Computed values

- single-layer α-In2Se3 (octahedral In down)/Al(110) interface: r2SCAN+rVV10 (remark: the sheet didn't stay whole) unrelaxed work of separation 1.480 J/m², spacing 2.142 Å, work function of the contact 4.142 eV
- single-layer SnS2/Pt(110) interface: r2SCAN+rVV10 (remark: the sheet didn't stay whole) unrelaxed work of separation 2.205 J/m², spacing 1.90 Å, work function of the contact 5.458 eV
- monolayer HfS2 on Ru(10-10): r2SCAN+rVV10 unrelaxed work of separation 2.058 J/m², spacing 1.683 Å, work function of the contact 4.860 eV, change of vacuum level on adding the sheet 0.261 eV
- single-layer ZrSe2/Ag(110) interface: r2SCAN+rVV10 unrelaxed work of separation 0.895 J/m², spacing 2.37 Å, work function of the contact 4.15 eV, change of vacuum level on adding the sheet 0.879 eV
- single-layer GaS/TaN(110) interface: r2SCAN+rVV10 (remark: the sheet didn't stay whole) unrelaxed work of separation 2.39 J/m², spacing 2.28 Å, work function of the contact 4.43 eV, change of vacuum level on adding the sheet 0.249 eV
- monolayer GaSe on RhTe2: r2SCAN+rVV10 unrelaxed work of separation 0.257 J/m², spacing 3.491 Å, work function of the contact 5.196 eV, change of vacuum level on adding the sheet -0.409 eV
- single-layer GaTe/Cu(110) interface: r2SCAN+rVV10 unrelaxed work of separation 0.925 J/m², spacing 2.454 Å, work function of the contact 4.447 eV, change of vacuum level on adding the sheet -0.492 eV
- monolayer WSe2 on W(100): r2SCAN+rVV10 unrelaxed work of separation 1.66 J/m², spacing 2.39 Å, work function of the contact 4.21 eV, change of vacuum level on adding the sheet -0.0874 eV
- single-layer SnS2/WSi2(110) interface: r2SCAN+rVV10 (remark: the sheet didn't stay whole) unrelaxed work of separation 3.01 J/m², work function of the contact 4.28 eV, change of vacuum level on adding the sheet 1.17 eV
- single-layer PtS2/Ni(100) interface: r2SCAN+rVV10 unrelaxed work of separation 2.116 J/m², spacing 1.866 Å, work function of the contact 5.068 eV, change of vacuum level on adding the sheet 0.279 eV
- single-layer α-In2Se3 (octahedral In down)/AuAl2(111) interface: r2SCAN+rVV10 (remark: the sheet didn't stay whole) unrelaxed work of separation 1.58 J/m², spacing 2.38 Å, work function of the contact 4.51 eV, change of vacuum level on adding the sheet -0.657 eV
- monolayer BiOBr on TaS2: r2SCAN+rVV10 unrelaxed work of separation 0.229 J/m², spacing 3.34 Å, work function of the contact 6.13 eV, change of vacuum level on adding the sheet -0.0886 eV
- single-layer MoSe2/ZrSiSe interface: r2SCAN+rVV10 unrelaxed work of separation 0.295 J/m², spacing 3.43 Å, work function of the contact 4.97 eV, change of vacuum level on adding the sheet 0.0544 eV
- single-layer PdSe2/CuZn(110) interface: r2SCAN+rVV10 (remark: the sheet didn't stay whole) unrelaxed work of separation 2.47 J/m², spacing 2.11 Å, work function of the contact 4.82 eV, change of vacuum level on adding the sheet 0.178 eV
- single-layer HfSe2/Cu(110) interface: r2SCAN+rVV10 unrelaxed work of separation 0.995 J/m², spacing 2.216 Å, work function of the contact 4.471 eV, change of vacuum level on adding the sheet 0.350 eV
- single-layer SnS2/Au(100) interface: r2SCAN+rVV10 unrelaxed work of separation 0.719 J/m², spacing 2.40 Å, work function of the contact 5.16 eV, change of vacuum level on adding the sheet -0.0663 eV
- single-layer antimonene/Sn(100) interface: r2SCAN+rVV10 unrelaxed work of separation 0.452 J/m², spacing 3.086 Å, work function of the contact 4.173 eV
- single-layer ZrSe2/TiTe2 interface: r2SCAN+rVV10 unrelaxed work of separation 0.324 J/m², spacing 3.19 Å, work function of the contact 5.040 eV, change of vacuum level on adding the sheet 0.201 eV
- single-layer Bi2Te3/Ru(11-20) interface: r2SCAN+rVV10 (remark: the sheet didn't stay whole) unrelaxed work of separation 3.80 J/m², spacing 1.67 Å, work function of the contact 4.47 eV, change of vacuum level on adding the sheet 0.0567 eV
- single-layer BiOCl/Sc(0001) interface: r2SCAN+rVV10 (remark: the sheet didn't stay whole) unrelaxed work of separation 5.07 J/m², spacing 1.81 Å, work function of the contact 3.67 eV, change of vacuum level on adding the sheet 1.09 eV
- monolayer antimonene on Tl(10-10): r2SCAN+rVV10 unrelaxed work of separation 0.445 J/m², spacing 2.772 Å, work function of the contact 3.669 eV, change of vacuum level on adding the sheet 0.359 eV
- single-layer WSSe (S side down)/VTe2 interface: r2SCAN+rVV10 unrelaxed work of separation 0.286 J/m², spacing 3.54 Å, work function of the contact 4.83 eV, change of vacuum level on adding the sheet -0.648 eV
- single-layer SnO/TaC(100) interface: r2SCAN+rVV10 unrelaxed work of separation 0.715 J/m², spacing 2.984 Å, work function of the contact 3.624 eV, change of vacuum level on adding the sheet -0.179 eV
- monolayer BiOI on Ir(111): r2SCAN+rVV10 unrelaxed work of separation 0.541 J/m², spacing 2.83 Å, work function of the contact 5.63 eV, change of vacuum level on adding the sheet -1.14 eV
- monolayer SnS2 on Rh(111): r2SCAN+rVV10 (remark: the sheet didn't stay whole) unrelaxed work of separation 2.78 J/m², spacing 1.94 Å, work function of the contact 5.21 eV, change of vacuum level on adding the sheet 0.0973 eV
- monolayer α-In2Se3 (tetrahedral In down) on VS2: r2SCAN+rVV10 unrelaxed work of separation 0.260 J/m², spacing 3.33 Å, work function of the contact 5.68 eV, change of vacuum level on adding the sheet 0.941 eV
- monolayer BiOI on As(01-12): r2SCAN+rVV10 unrelaxed work of separation 0.271 J/m², spacing 3.51 Å, work function of the contact 4.48 eV, change of vacuum level on adding the sheet 0.0648 eV
- single-layer h-BN/Cr(110) interface: r2SCAN+rVV10 unrelaxed work of separation 0.853 J/m², spacing 2.209 Å, work function of the contact 4.947 eV, change of vacuum level on adding the sheet -1.588 eV
- single-layer SnS/WSi2(110) interface: r2SCAN+rVV10 unrelaxed work of separation 1.480 J/m², spacing 2.675 Å, work function of the contact 4.312 eV, change of vacuum level on adding the sheet -0.476 eV
- monolayer phosphorene on Ag(110): r2SCAN+rVV10 unrelaxed work of separation 0.969 J/m², spacing 2.48 Å, work function of the contact 4.18 eV, change of vacuum level on adding the sheet 0.254 eV
- single-layer HfS2/Bi(01-12) interface: r2SCAN+rVV10 unrelaxed work of separation 0.344 J/m², spacing 3.45 Å, work function of the contact 4.26 eV